At the r²SCAN+D3(BJ) level, ZnSn3O4 (space group Amm2, No. 38) ((001) biaxial strain, ε∥ = -3%, ε⊥ = 0) shows a minimum optical phonon frequency ω_min at the Γ point (imaginary modes negative) of 78.42 cm-1.
According to r²SCAN, Pt4Pd2Mg (space group C2/m, No. 12) has a Pd 4d orbital occupancy per atom of 9.4, a DOS-weighted average of E − EF over occupied Pd 4d states of -2.74 eV, a Pt 5d orbital occupancy per atom of 9.0 and a DOS-weighted average of E − EF over occupied Pt 5d states of -3.13 eV.
According to r²SCAN, Y(HCO2)3 (space group R3m, No. 160) has a mean atomic volume of 9.4 Å³ per atom.
At the r²SCAN level, Cd2Ge3O8 (space group C2/m, No. 12) shows an energy above the convex hull of 0.0 meV/atom, a crystal binding energy relative to isolated atoms of 4.50 eV per atom and a density ρ of 6.41 g/cm^3.
According to r²SCAN, Sc6IrGa5 (space group Cmmm) has a density of states at the Fermi level with spin-orbit coupling of 0.29 per eV per atom.
At the MACE-MPA-0 (machine-learned potential) level, IrVSi (space group P-62m, No. 189) (remark: without LO-TO splitting) shows a highest-frequency Γ mode without LO–TO splitting of 452 cm-1.
At the r²SCAN level, Rh2CrSc (space group P4/mmm, No. 123) shows a principal component of the electric field gradient at the scandium site of 0.04 ×10²¹ V/m², a principal component of the electric field gradient at the chromium site of -0.31 ×10²¹ V/m², an EFG asymmetry (Cr) of 0.00, an absolute value of eQV_zz/h at the chromium nucleus of 1.14 MHz, a highest zero-field quadrupole resonance frequency of the Cr nuclei of 0.568 MHz and a principal component of the electric field gradient at the rhodium site of -6.07 ×10²¹ V/m².
At the HSE level, NiNbRb2S4 (space group Fddd, No. 70) shows a maximum absolute local magnetic moment on Ni (atomic-sphere integration) of 0.93 Bohr magnetons.